Calculated properties

We ran r2SCAN meta-GGA on monoclinic Ta6W (space group C2/m, monoclinic) and found that its Drude plasma frequency is 6.72 eV, its vF,rms is 5.41 ×10⁵ m/s, its product of electrical resistivity ρ and carrier mean free path λ is 6.16 ×10⁻¹⁶ Ω m², its smallest principal plasma frequency is 5.67 eV, its ħω_p (max) is 7.85 eV and its product of bulk resistivity and mean free path (ρ0λ) along the optimal axis is 4.41 ×10⁻¹⁶ Ω m².